Computed values

ZnSnNb2O8 (C2/c) by r²SCAN → density 6.02 g/cm³, cohesive energy 5.81 eV/atom
In4Rh3Os (Im-3m) by r2SCAN+rVV10 → density 12.21 g/cm³, energy above competing phases 129 meV/atom, cohesive energy 4.89 eV/atom, states at Fermi level 0.18 per eV per atom
Os3MnLi (P2/c) by r²SCAN → density 14.39 g/cm³, energy above competing phases 63 meV/atom, cohesive energy 5.81 eV/atom, states at Fermi level 0.46 per eV per atom
Ca2Pd3O5 (Cmmm) by r²SCAN → density 6.66 g/cm³, energy above competing phases 50 meV/atom, cohesive energy 4.74 eV/atom